DFT results

At the r²SCAN+rVV10 level, Ca2PBr (R-3m) shows a unit cell volume (hexagonal axes) of 320.0 Å³ and a number of formula units Z of 3.
At the r2SCAN level, LaCu3O4 (Pm-3n) shows a unit cell volume of 189.8 Å³, a number of atoms in the cell of 16 and a volume per atom of 11.86 Å³.
According to PBE+D3(BJ), Mg2SSe (P-4m2) has a unit cell volume of 98.35 Å³ and a number of formula units Z of 1.
According to r2SCAN, GdBeGa (P6_3/mmc) has a unit cell volume of 113.1 Å³ and a number of atoms in the cell of 6.
At the vdW-DF-cx level, ZnMg2 (I4/mcm) shows a unit cell volume of 231.6 Å³ and a number of atoms in the cell of 12.
At the r2SCAN level, Na2Te (Fm-3m) shows a unit cell volume (12 atoms) of 385.5 Å³.
According to vdW-DF-cx, Ca2CdNi2 (Immm) has a unit cell volume of 200.6 Å³ and a number of formula units Z of 2.
At the PET-OMAD-S (machine-learned potential) level, SrPtSi3 (I4mm) shows a unit cell volume (Z = 2) of 181.6 Å³.
At the PBEsol level, Nb2MoCo9 (R3m) shows a unit cell volume (hexagonal axes, Z = 3) of 408.2 Å³.
At the PBE level, SnO2 (P3_221) shows a unit cell volume of 164.8 Å³, a number of atoms in the cell of 9 and a volume per atom of 18.32 Å³.
At the PET-MAD-S 1.6 (machine-learned potential) level, TiNbSi4 (Amm2) shows a unit cell volume (12 atoms) of 172.7 Å³ and a volume per atom of 14.39 Å³.
At the r2SCAN level, BaSc2HfO6 (R3) shows a unit cell volume (hexagonal axes, 30 atoms) of 400.7 Å³.